First-principles data

## Nb₆NiCu (Pm-3, no. 200)
HISS+SOC results
cell volume V: 130.4 Å³
number of formula units Z: 1

## layered perovskite dirubidium manganese tetrafluoride
HSE06 results
remark: not the ground state
cell volume V (14 atoms): 253.5 Å³